Calculations on I4InV in C2/m, no. 12 with r2SCAN+U+rVV10 yield an In 5s PDOS at E_F (states/eV/In atom) of 0.59, an In 5p PDOS at E_F (states/eV/In atom) of 0.010, a V 3d PDOS at E_F (states/eV/V atom) of 0.10 and an I 5p PDOS at E_F (states/eV/I atom) of 0.18.

With r2SCAN, we obtain for SrRu4Ge6 in I-42m a Sr 4d PDOS at E_F (states/eV/Sr atom) of 0.18, a Ru 4d PDOS at E_F (states/eV/Ru atom) of 0.47, a Ge 4s PDOS at E_F (states/eV/Ge atom) of 0.014 and a Ge 4p PDOS at E_F (states/eV/Ge atom) of 0.16.

With r2SCAN, we obtain for Zr2OsSi2 in P4/mbm a Zr 4d PDOS at E_F (states/eV/Zr atom) of 0.43, an Os 5d PDOS at E_F (states/eV/Os atom) of 0.31 and a Si 3p PDOS at E_F (states/eV/Si atom) of 0.061.

Calculations on BaPt2 in P6/mmm, no. 191 with r2SCAN yield a Ba 5d PDOS at E_F (states/eV/Ba atom) of 0.019 and a Pt 5d PDOS at E_F (states/eV/Pt atom) of 0.10.

Calculations on Ga3HfY in Cmcm, no. 63 with r2SCAN yield an Y 4d PDOS at E_F (states/eV/Y atom) of 0.62, a Hf 5d PDOS at E_F (states/eV/Hf atom) of 0.74, a Ga 4s PDOS at E_F (states/eV/Ga atom) of 0.009 and a Ga 4p PDOS at E_F (states/eV/Ga atom) of 0.13.

Calculations on Hf3ScZr2 in P-62m, no. 189 with r2SCAN yield a Sc 3d PDOS at E_F (states/eV/Sc atom) of 0.47, a Hf 5d PDOS at E_F (states/eV/Hf atom) of 0.53 and a Zr 4d PDOS at E_F (states/eV/Zr atom) of 0.58.

Calculations on IrLa6Pt2Rh in R3, no. 146 with r2SCAN yield a La 5d PDOS at E_F (states/eV/La atom) of 0.77, a La 4f PDOS at E_F (states/eV/La atom) of 0.084, a Rh 4d PDOS at E_F (states/eV/Rh atom) of 0.16, an Ir 5d PDOS at E_F (states/eV/Ir atom) of 0.15 and a Pt 5d PDOS at E_F (states/eV/Pt atom) of 0.086.

Calculations on As2Co2Sc in P4/nmm, no. 129 with r2SCAN yield a Sc 3d PDOS at E_F (states/eV/Sc atom) of 0.63, a Co 3d PDOS at E_F (states/eV/Co atom) of 0.61, an As 4s PDOS at E_F (states/eV/As atom) of 0.027 and an As 4p PDOS at E_F (states/eV/As atom) of 0.20.